Q: What does r2SCAN+U give for trigonal CsFeS2O8 [No. 164]?
A: The energy above hull is 28 meV/atom and the density is 3.22 g/cm³.